YAl2Sn (space group P4/mmm, tetragonal) | DFT-r2SCAN | electron occupation of the 4d subshell per yttrium atom 2.5 | E_F-referenced center of mass of the occupied Y 4d partial DOS -2.77 eV | electron occupation of the 3p subshell per aluminum atom 1.9 | E_F-referenced center of mass of the occupied Al 3p partial DOS -3.52 eV | electron occupation of the 5s subshell per tin atom 1.3 | E_F-referenced center of mass of the occupied Sn 5s partial DOS -7.78 eV
CaAuInGa (space group C2/m, monoclinic) | DFT-r2SCAN | electron occupation of the 5d subshell per gold atom 9.6 | E_F-referenced center of mass of the occupied Au 5d partial DOS -5.15 eV | electron occupation of the 5s subshell per indium atom 1.3 | E_F-referenced center of mass of the occupied In 5s partial DOS -5.77 eV | electron occupation of the 5p subshell per indium atom 2.5 | E_F-referenced center of mass of the occupied In 5p partial DOS -2.96 eV
Cu5Ga (space group P-62m, hexagonal) | DFT-r2SCAN | electron occupation of the 3d subshell per copper atom 9.8 | E_F-referenced center of mass of the occupied Cu 3d partial DOS -3.28 eV | electron occupation of the 4s subshell per gallium atom 1.3 | E_F-referenced center of mass of the occupied Ga 4s partial DOS -7.44 eV | electron occupation of the 4p subshell per gallium atom 3.0 | E_F-referenced center of mass of the occupied Ga 4p partial DOS -4.09 eV
GdScZn4 (space group P6/mmm) | DFT-r2SCAN | electron occupation of the 5d subshell per gadolinium atom 2.6 | E_F-referenced center of mass of the occupied Gd 5d partial DOS -1.73 eV | electron occupation of the 4f subshell per gadolinium atom 7.0 | E_F-referenced center of mass of the occupied Gd 4f partial DOS -5.49 eV | electron occupation of the 3d subshell per scandium atom 2.2 | E_F-referenced center of mass of the occupied Sc 3d partial DOS -1.63 eV
Pd5InSi (space group P4/mmm, tetragonal) | DFT-r2SCAN | electron occupation of the 4d subshell per palladium atom 9.3 | E_F-referenced center of mass of the occupied Pd 4d partial DOS -2.83 eV | electron occupation of the 5s subshell per indium atom 1.1 | E_F-referenced center of mass of the occupied In 5s partial DOS -6.01 eV | electron occupation of the 5p subshell per indium atom 1.9 | E_F-referenced center of mass of the occupied In 5p partial DOS -3.50 eV
alpha-tin selenide (space group Pnma, orthorhombic) | r²SCAN+rVV10 | electron occupation of the 5s subshell per tin atom 1.8 | occupied Sn 5s band center relative to the valence band maximum -5.85 eV | electron occupation of the 5p subshell per tin atom 1.9 | electron occupation of the 4p subshell per selenium atom 4.5 | occupied Se 4p band center relative to the valence band maximum -2.85 eV
Na2CuF6 (space group P21/c, monoclinic) | DFT-r2SCAN | electron occupation of the 3d subshell per copper atom 8.6 | occupied Cu 3d band center relative to the valence band maximum -4.28 eV | electron occupation of the 2p subshell per fluorine atom 5.6 | occupied F 2p band center relative to the valence band maximum -2.07 eV
perovskite-type LuRh3B | DFT-r2SCAN | electron occupation of the 2p subshell per boron atom 2.4 | E_F-referenced center of mass of the occupied B 2p partial DOS -4.48 eV
Sc2MnGeC (space group P4/mmm, tetragonal) | DFT-r2SCAN | electron occupation of the 4p subshell per germanium atom 3.4 | E_F-referenced center of mass of the occupied Ge 4p partial DOS -2.68 eV | electron occupation of the 2p subshell per carbon atom 3.6 | E_F-referenced center of mass of the occupied C 2p partial DOS -3.40 eV
NaLiScCl5 (space group C2/c) | r²SCAN+rVV10 | electron occupation of the 3d subshell per scandium atom 1.5 | electron occupation of the 3p subshell per chlorine atom 5.6 | occupied Cl 3p band center relative to the valence band maximum -1.27 eV
Ba8Au2P (space group C2/m) | DFT-r2SCAN | electron occupation of the 5p subshell per barium atom 6.0 | E_F-referenced center of mass of the occupied Ba 5p partial DOS -14.63 eV | electron occupation of the 5d subshell per gold atom 9.9 | E_F-referenced center of mass of the occupied Au 5d partial DOS -4.66 eV | electron occupation of the 3p subshell per phosphorus atom 5.0 | E_F-referenced center of mass of the occupied P 3p partial DOS -2.15 eV
AcSF (space group P4/nmm) | DFT-r2SCAN | electron occupation of the 2p subshell per fluorine atom 5.4 | occupied F 2p band center relative to the valence band maximum -5.05 eV
C17H6F4I2N2O (space group P-1, triclinic) | r²SCAN+rVV10 | electron occupation of the 2p subshell per carbon atom 2.6 | occupied C 2p band center relative to the valence band maximum -5.23 eV | electron occupation of the 1s subshell per hydrogen atom 0.7 | occupied H 1s band center relative to the valence band maximum -5.87 eV | electron occupation of the 2p subshell per oxygen atom 4.6 | occupied O 2p band center relative to the valence band maximum -3.84 eV
YAu8In2 (space group C2/m, monoclinic) | DFT-r2SCAN | electron occupation of the 4d subshell per yttrium atom 2.2 | E_F-referenced center of mass of the occupied Y 4d partial DOS -3.58 eV | electron occupation of the 5d subshell per gold atom 9.7 | E_F-referenced center of mass of the occupied Au 5d partial DOS -4.86 eV | electron occupation of the 5s subshell per indium atom 1.3 | E_F-referenced center of mass of the occupied In 5s partial DOS -6.17 eV
FrYS2 (space group R-3m, rhombohedral) | r²SCAN+rVV10 | electron occupation of the 4d subshell per yttrium atom 1.7 | electron occupation of the 3p subshell per sulfur atom 5.0 | occupied S 3p band center relative to the valence band maximum -1.35 eV
YMoF6 (space group R-3, rhombohedral) | r²SCAN+U | electron occupation of the 4d subshell per yttrium atom 0.9 | occupied Y 4d band center relative to the valence band maximum -4.86 eV | electron occupation of the 4d subshell per molybdenum atom 3.8 | occupied Mo 4d band center relative to the valence band maximum -2.27 eV | electron occupation of the 2p subshell per fluorine atom 5.6 | occupied F 2p band center relative to the valence band maximum -4.28 eV